compound  space group  method  result
monoclinic rubidium metaphosphate (RbPO3)  P21/c  r²SCAN  electron density of states mass 0.53 m_e; effective density of conduction states at 300 K 9.6e+18 per cm³; distance to the next conduction band 0.81 eV; hole mass 18 m_e; hole density of states mass 11 m_e; effective density of valence states at 300 K 9.1e+20 per cm³
monoclinic barium bismuth neptunium oxide Ba2BiNpO6  C2/m  HSE06  calculated band gap 2.9 eV
cubic ordered Sr0.5Ca0.5Au3  Pm-3  r²SCAN  mean Bader basin volume (Sr) 15.6 Å³; mean Bader basin volume (Ca) 12.4 Å³; mean Bader basin volume (Au) 23.7 Å³
A15 IrV3  -  r²SCAN  highest phonon energy 43 meV